First-principles data

With r²SCAN, we obtain for Rh2CdGa [P4/mmm] a unit cell volume of 59.40 Å³ and a number of atoms in the cell of 4.

Calculations on InB$_{3}$N$_{4}$ [Imm2] with PBE+D3(BJ) yield a unit cell volume of 182.6 Å³ and a number of atoms in the cell of 16.